[r²SCAN+rVV10 shifted to the HSE06 gap] Cs2IN3 (P4/mbm): index of refraction at 589 nm for light polarized perpendicular to the c-axis = 1.88, real part of the refractive index for E ∥ c at 589 nm = 1.70
[G0W0 from r²SCAN, with spin-orbit coupling where it matters, averaged at 300 K, over all directions] CaN2Sn (Pna21): average electron effective mass (G0W0) = 0.258 m_0